First-principles data

SrBi2O4 (100)/YAlO3 (001) heterojunction / r2SCAN+rVV10 with HSE06 band edges / valence offset (film less substrate): 0.595 eV / conduction offset (film less substrate): -3.23 eV
Cmc21 K2S3(010) on Fm-3m SrO(100) / r2SCAN+rVV10 with HSE06 band edges / valence offset (film less substrate): 0.75 eV / conduction offset (film less substrate): -1.66 eV
Fm-3m KF(100) on P-43m Cu3TaS4(100) / r2SCAN+rVV10 with HSE06 band edges / valence offset (film less substrate): -3.04 eV / conduction offset (film less substrate): 2.52 eV
BeS (110)/Bi2O2Se (103) heterojunction / r2SCAN+rVV10 with HSE06 band edges / valence offset (film less substrate): -0.407 eV / conduction offset (film less substrate): 2.72 eV
CdTe (110)/Cu3TaSe4 (110) heterojunction / r2SCAN+rVV10 with HSE06 band edges / valence offset (film less substrate): 0.10 eV / conduction offset (film less substrate): -1.00 eV
BaSiO3 (001)/Bi2O2Se (112) heterojunction / r2SCAN+rVV10 with HSE06 band edges / valence offset (film less substrate): -2.21 eV
RbLuS2 (10-14)/TlBiS2 (10-14) heterojunction / r2SCAN+rVV10 with HSE06 band edges / valence offset (film less substrate): -1.24 eV / conduction offset (film less substrate): 1.60 eV
CdZnTe2 (112) [zincblende (110)]/ZnTe (110) heterojunction / HSE06 (remark: not checked against measurements) / valence offset (film less substrate): 0.03 eV / conduction offset (film less substrate): -0.47 eV
ε-GaSe (0001)/AgI (110) heterojunction / r2SCAN+rVV10 with HSE06 band edges / valence offset (film less substrate): 0.821 eV / conduction offset (film less substrate): 0.326 eV
R3m BaTiO3(11-20) on F-43m BeS(110) / r2SCAN+rVV10 with HSE06 band edges / valence offset (film less substrate): -1.97 eV / conduction offset (film less substrate): -2.38 eV
I4/mmm Sr3Ti2O7(001) on F-43m InSb(110) / r2SCAN+rVV10 with HSE06 band edges / valence offset (film less substrate): -2.02 eV / conduction offset (film less substrate): 1.35 eV
AlGa3N4 (010) [wurtzite (11-20)]/Sr3BiN (100) heterojunction / r2SCAN+rVV10 with HSE06 band edges / valence offset (film less substrate): -2.57 eV / conduction offset (film less substrate): 0.43 eV
BiFeO3 (11-20)/Cu3VS4 (110) heterojunction / r2SCAN+rVV10 with HSE06 band edges / valence offset (film less substrate): -1.45 eV / conduction offset (film less substrate): -0.0676 eV
I-42d ZnSiAs2(100) on Pnma CaZrO3(010) / r2SCAN+rVV10 with HSE06 band edges / valence offset (film less substrate): 3.26 eV / conduction offset (film less substrate): -0.68 eV
InGaSb2 (100) [zincblende (110)]/LiRhO2 (10-14) heterojunction / r2SCAN+rVV10 with HSE06 band edges / valence offset (film less substrate): 0.995 eV / conduction offset (film less substrate): -2.27 eV
Na2PtO2 (001)/CaCl2 (110) heterojunction / r2SCAN+rVV10 with HSE06 band edges / valence offset (film less substrate): 3.08 eV / conduction offset (film less substrate): -0.779 eV